| crystal | symmetry | method | B0 [GPa] |
|---|---|---|---|
| Cs2Cd3Te4 | P42/mcm | r2SCAN+rVV10 | 21 |